Computed values

[GGA-PBEsol] HfTa2Si2C5 [R3m]: cell volume V (hexagonal axes) = 385.4 Å³, number of formula units Z = 3
[r²SCAN] PtHg [P4/mmm]: cell volume V = 35.22 Å³, number of formula units Z = 1
[r²SCAN] KVF6 [P-31c]: cell volume V = 258.1 Å³, number of formula units Z = 2
[r²SCAN] CrTaO4 [P2/c]: unit cell volume = 127.9 Å³, number of formula units Z = 2, volume per atom = 10.66 Å³
[GGA-PBEsol] Cu4IBr3 [P-43m]: volume of the unit cell = 183.4 Å³, number of atoms in the cell = 8, volume per atom = 22.93 Å³
[MACE-MPA-0 (machine-learned potential)] VCu2 [Cmcm]: conventional cell volume (Z = 4) = 150.0 Å³
[r²SCAN] CsCl-type NiBe: volume of the unit cell (Z = 1) = 17.34 Å³, volume per atom = 8.670 Å³
[r²SCAN+SOC] BaPt2Al2 [P4/nmm]: unit cell volume (10 atoms) = 209.2 Å³
[r²SCAN+rVV10] Sn2HfSiO6 [R3]: volume of the unit cell (hexagonal axes, Z = 3) = 454.4 Å³
[r²SCAN] SiTe2 [I-42d]: unit-cell volume (Z = 4) = 415.0 Å³
[HSE06+D3(BJ)] GaSbSe [Pm]: unit cell volume = 165.5 Å³, number of formula units Z = 2, volume per atom = 27.59 Å³
[HSE] B2PAs [P-4m2]: cell volume V = 50.06 Å³, number of atoms in the cell = 4, volume per atom = 12.51 Å³
[GGA-PBEsol] ε-Fe: volume of the unit cell = 19.59 Å³, number of atoms in the cell = 2
[r²SCAN] K6TiF12 [R-3]: unit cell volume (hexagonal axes) = 1065 Å³, number of atoms in the cell = 57
[r²SCAN] K6Li4Ba5Mg5H30 [I-4]: cell volume (100 atoms) = 1421 Å³
[DFT-LDA] GeSc2SeTe3 [Imm2]: unit-cell volume = 360.2 Å³, number of atoms in the cell = 14